Au$_{3}$CuHf$_{4}$ [Pmm2, no. 25] / GGA-PBEsol / unit cell volume: 144.8 Å³ / number of formula units Z: 1 / volume per atom: 18.10 Å³
Zn$_{2}$Rh$_{3}$Hf [P-3m1, no. 164] / r²SCAN / conventional cell volume: 86.88 Å³ / number of atoms in the cell: 6 / volume per atom: 14.48 Å³